DFT results

We ran MACE-MPA-0 (machine-learned potential) on rhombohedral KAcCl4 (space group R-3m) and found that its volume of the conventional unit cell (hexagonal axes, 18 atoms) is 596.7 Å³ and its volume per atom is 33.15 Å³. We ran SOGGA11 on monoclinic MoNb2Si3Ge3 (space group C2) and found that its unit-cell volume is 278.0 Å³ and its number of formula units Z is 2.